wurtzite BP (space group P63mc), carriers: holes, per-atom: 0.1; r2SCAN; r2SCAN T$_{c}$ for p-type doping of 0.1 holes per atom 0.8 K; superconducting critical temperature T$_{c}$ at a hole doping of 0.1 per atom (anisotropic theory, r2SCAN) 0.8 K; EPC constant λ at a p-type doping level of 0.1 holes/atom (r2SCAN) 0.34; logarithmic average phonon frequency ω$_{log}$ at 0.1 holes per atom in r2SCAN 59.3 meV